With r2SCAN+rVV10, we obtain for the sodium hafnium chloride Na2HfCl6 (P2_12_12_1) a volume of 25.5 Å³/atom.
With hybrid DFT (HSE06), we obtain for the copper protactinium telluride Cu3PaTe4 (P-43m) a calculated band gap of 1.23 eV.
Calculations on the potassium tantalum molybdenum oxide KTaMoO6 (Cmm2) with DFT (r2SCAN) yield an energy of formation of -2.52 eV/atom.
With PBE+D3(BJ), we obtain for the cadmium telluride CdTe5 (Pmna) (+0.5% [010] uniaxial strain) (remark: doubtful) an energy relative to the unstrained cell of 0.176 meV/atom.